PrCl₂F (P6₃/mmc); r2SCAN+rVV10; ΔHf -3.30 eV/atom
BeGa2O4 (R-3); DFT (r2SCAN); mean atomic volume 11.1 Å^3/atom
Sc₃GaO₆ (R-3), point defect V_Sc; r2SCAN with HSE06 band edges; number of singly occupied orbitals in the -2 charge state 1; number of singly occupied orbitals in the -3 charge state 0.00
wurtzite-derived ZnSiN₂ (110), terminated by ZnN over Zn, from the bulk band edges; DFT (r2SCAN); surface EA 2.90 eV
CaPdPtAl₂ (P4/nmm); DFT (r2SCAN); color coordinate L* 85; CIELAB red-green coordinate a* 1; color parameter b* 6; C* value in CIELAB color space 6
Ca₂Sb (103) (I4/mmm), terminated by a half layer of Ca over Ca and Sb; r2SCAN+rVV10; surface formation energy 0.88 J/m^2
Sc₃Ni₂In (P4/mmm); DFT (r2SCAN); minimum Sc–Ni interatomic distance 2.71 Å; minimum Sc–In interatomic distance 3.13 Å
cubic CuCl(100) covered by tetragonal SrWO₄(001); r2SCAN+rVV10 with HSE06 band edges; valence band offset Ev(SrWO₄) − Ev(CuCl) -3.21 eV; conduction band offset Ec(SrWO₄) − Ec(CuCl) 0.373 eV
Rb3CaMn2F9 (P-3m1); r2SCAN+U; mean atomic volume 16.0 Å^3/atom
Be₀.₇Zr₀.₃O₁.₃ in contact with GaN; r2SCAN with hybrid band edges (remark: a learned potential made the glass; this method failed a lab check: barrier for electrons); conduction band offset (Be₀.₇Zr₀.₃O₁.₃ relative to GaN) 1.909 eV
Rh₅AgGa₄ (P4/mmm); DFT (r2SCAN); ρλ along the worst axis 31.0 ×10⁻¹⁶ Ω m²
La₂GeS₅ (Pbam); DFT (r2SCAN); ρλ along the worst axis 886 ×10⁻¹⁶ Ω m²